DFT results

Y3BiO7 (P-1), (001)-oriented surface, terminated by a half layer of Bi over O by DFT-r2SCAN → specific surface energy 1.28 J m⁻²
Sc2TiO5 (Cmc21), at 300 K by DFT-r2SCAN → lattice heat conductivity 8.8 W/(m·K), isotopically pure κph 8.9 W/(m·K), phonon thermal conductivity for a grain size of 100 nm 5.7 W/(m·K), lattice thermal diffusivity αL 3.6 mm²/s, volumetric heat capacity at constant volume 2.47 MJ/(m³ K), heat-capacity-weighted anharmonic linewidth (% of frequency) 2.4
LiCaSb (Pnma) by DFT-r2SCAN → conduction-band effective mass along b 0.29 mₑ, electron effective mass along c 0.65 mₑ, effective electron mass in the a direction 1.1 mₑ
MgPb3S3Se (R3m) by sX-LDA → calculated band gap 0.45 eV
C2/c Nb2O5(100) on R-3m RbHoSe2(10-14) by r2SCAN+rVV10 with HSE06 band edges (remark: 4f levels left out) → ΔEv (film relative to the substrate) -3.32 eV, ΔEc (film relative to the substrate) -1.78 eV
NaAlP2O7 (P21/c), holes by r2SCAN with spin–orbit coupling → Seebeck coefficient at 900 K and a carrier concentration of 1e+18 cm⁻³ 772 uV/K, Seebeck coefficient at 900 K and a carrier concentration of 1e+19 cm⁻³ 573 uV/K, Seebeck coefficient at 900 K and a carrier concentration of 1e+20 cm⁻³ 375 uV/K, Seebeck coefficient at 900 K and a carrier concentration of 1e+21 cm⁻³ 176 uV/K
LaRh2Si (Cmcm) by DFT-r2SCAN → real part of the dielectric constant at a wavelength of 633 nm 3.1, imaginary dielectric function ε2(633 nm) 20
Pd5Pt4Au (P4/mmm) by DFT-r2SCAN → resistivity–mean free path product along the worst axis 11.7 ×10⁻¹⁶ Ω m², transport spin polarization 10 %
Ba2LaRhO6 (C2/m) by MACE-MPA-0 (machine-learned potential) → volume 16.1 A^3/atom
Al3AsSe3 (Cm) by r2SCAN+rVV10 and r2SCAN (remark: signs depend on the cell's orientation) → e11 coefficient 0.16 C m⁻², e12 coefficient 0.08 C m⁻², e13 coefficient -0.04 C m⁻², e15 coefficient 0.10 C m⁻², e24 coefficient 0.08 C m⁻², e26 coefficient 0.08 C m⁻²
SnO2(110) with a monoclinic MoTe2(001) overlayer by r2SCAN+rVV10 with HSE06 band edges (remark: this method failed a lab check: a barrier's change between two metals on one substrate) → Schottky barrier Φn -0.319 eV, Schottky barrier Φp 3.17 eV
CoNi14Pd (Amm2) by DFT-r2SCAN → magnitude of the Pd quadrupole coupling constant 8.45 MHz, highest Pd NQR frequency 2.33 MHz
RbHTeOF4 (C2/c) by DFT-r2SCAN → B/G 2.10, speed of sound (longitudinal) 2.82 km/s, transverse speed of sound 1.52 km/s, Debye-averaged speed of sound 1.70 km/s, Debye characteristic temperature 199 K, minimum lattice contribution to the thermal conductivity 0.50 W/(m·K)
Li4PTe (P-1) by DFT-r2SCAN → m*_DOS (electrons) 1.9 mₑ, conduction-band effective DOS at room temperature 6.4e+19 per cm³, energy of the next conduction band above the lowest one 0.27 eV, mh* 1.1 mₑ, mdh* 2.5 mₑ, effective valence band density of states (300 K) 1e+20 per cm³
Tl2ZnI4 (P21) by r2SCAN+rVV10 → E_f -0.71 eV per atom
Ag3BiO3 (I41), chlorine replacing oxygen (ClO), site 8b at 0.04 0.28 0.65, in equilibrium with the phases into which the crystal would decompose by r2SCAN with HSE06 band edges (remark: further charges may be stable) → defect formation energy at mid-gap 1.78 eV
CsYBeTe3 (Cmcm) by r2SCAN+rVV10 → E_f -1.25 eV per atom
delta′-NbN (P63/mmc) by DFT-r2SCAN → absorptive part of the interband relative permittivity at 0.5 eV 3.4, absorptive part of the interband relative permittivity at 0.75 eV 4.7, absorptive part of the interband relative permittivity at 1 eV 5.8, absorptive part of the interband relative permittivity at 1.25 eV 8.4, absorptive part of the interband relative permittivity at 1.5 eV 12, absorptive part of the interband relative permittivity at 2 eV 15
In (I4/mmm) by DFT-r2SCAN → crystallographic density Dx 7.25 g/cc; vs expt.: density = 7280 kg/m³ (face-centered tetragonal, 293 K)
LiH2PO4 (Pna21) by DFT-r2SCAN → √⟨u²⟩ per Cartesian component for Li at 0 K 0.082 Å, √⟨u²⟩ per Cartesian component for H at 0 K 0.128 Å, √⟨u²⟩ per Cartesian component for P at 0 K 0.047 Å, √⟨u²⟩ per Cartesian component for O at 0 K 0.066 Å
ZnTe (R-3m) by r2SCAN+rVV10 → calculated Eg (direct) 1.230 eV; vs expt.: ZnTe (zinc blende, F-43m): band gap = 2.25 eV
C12H8MnN2O4 (C2/c) by r2SCAN+rVV10 → band-gap shift per unit pressure -131 meV/GPa, calculated dE_g/d ln V 2.17 eV, calculated logarithmic volume derivative of the minimum direct bandgap 2.18 eV, d ln μ/d ln V of the magnetic moment μ -0.01, inverse volume compressibility 16.6 GPa
GaAs/In0.1875Al0.8125As heterojunction, pseudomorphic on GaAs(001) by HSE06 with spin–orbit coupling → ΔEc (second layer relative to the first layer) 0.140 eV, ΔEv (first layer relative to the second layer) 0.404 eV, calculated band gap of the first layer 1.304 eV, calculated band gap of the second layer 1.848 eV
Y2MnCrO6 (P21/c) by r2SCAN+U → specific isochoric heat capacity cv at T = 298 K 0.506 J g⁻¹ K⁻¹